Q: What does r2SCAN+D3(BJ) give for chalcopyrite CuGaTe2 [I-42d]?
A: The cell volume V (Z = 4) is 429.3 Å³.

Task: estimate the r2SCAN meta-GGA result for AlMoO₄ (aluminum molybdenum oxide) [P-1].
Answer: unit cell volume 117.5 Å³ and number of atoms in the cell 12

Task: estimate the r2SCAN meta-GGA result for NaCo₂As₂ (sodium cobalt arsenide) [I4/mmm].
Answer: conventional cell volume (10 atoms) 169.9 Å³

Q: What does PET-OMat-S+D3(BJ) (machine-learned potential) give for Cu2AgTeS3Cl [Cm]?
A: The volume of the conventional unit cell is 331.7 Å³ and the number of atoms in the cell is 16.

Task: estimate the r2SCAN meta-GGA result for CsLaIrO₆ (cesium lanthanum iridium oxide) [P312].
Answer: unit-cell volume (9 atoms) 187.7 Å³ and volume per atom 20.85 Å³

Q: What does TM give for Na₂GeBr₂Cl₂ [Cmmm]?
A: The unit cell volume (Z = 2) is 360.6 Å³.

Q: What does r2SCAN-L give for Ca₄YScSe₆ (calcium yttrium scandium selenide) [C2/m]?
A: The unit cell volume (24 atoms) is 581.9 Å³ and the volume per atom is 24.25 Å³.

Task: estimate the r2SCAN+rVV10 result for Mg₄Al₆O₁₃ (magnesium aluminum oxide) [I-43m].
Answer: volume of the unit cell 569.0 Å³ and number of atoms in the cell 46

Task: estimate the DFT (PBEsol) result for BiSbOS₂ [Cm].
Answer: unit cell volume (20 atoms) 435.1 Å³ and volume per atom 21.75 Å³

Task: estimate the r2SCAN meta-GGA result for silver indium ditelluride (AgInTe₂) [I4₁/amd].
Answer: volume of the unit cell 437.0 Å³ and number of atoms in the cell 16

Q: What does r2SCAN meta-GGA give for the Pt-Ag compound PtAg₂ [Cmcm]?
A: The conventional cell volume is 198.6 Å³ and the number of formula units Z is 4.

Q: What does DFT (PBEsol) give for Na₂PtH₄ (sodium platinum hydride) [I4/mmm]?
A: The volume of the conventional unit cell is 179.0 Å³ and the number of atoms in the cell is 14.

Q: What does r2SCAN+rVV10 give for Cs₅Sc₁₂O₈N₈ [P2/m]?
A: The cell volume V (33 atoms) is 730.0 Å³.

Q: What does r2SCAN meta-GGA give for δ′-niobium(III) nitride?
A: The conventional cell volume (Z = 2) is 42.62 Å³.

Q: What does r2SCAN meta-GGA give for lithium gallium disulfide (LiGaS₂) [I-42d]?
A: The cell volume V is 319.0 Å³ and the number of formula units Z is 4.

Task: estimate the r2SCAN meta-GGA result for K₂AgCuF₆ (potassium silver copper fluoride) [P2₁/m].
Answer: unit cell volume 291.8 Å³ and number of formula units Z 2